DFT results

Zr2N2ICl in R-3m | r2SCAN+rVV10 | smallest vertical gap to the next band up among states near the conduction band edge: 0.00 eV | minimum splitting between the top two valence bands near the VBM: 0.00 eV | avg. intralayer hole eff. mass: 0.49 mₑ
Tl2BaBr4 in Pmmn | r2SCAN+rVV10 | smallest vertical gap to the next band up among states near the conduction band edge: 0.31 eV | minimum splitting between the top two valence bands near the VBM: 0.00 eV | avg. intralayer hole eff. mass: 0.59 mₑ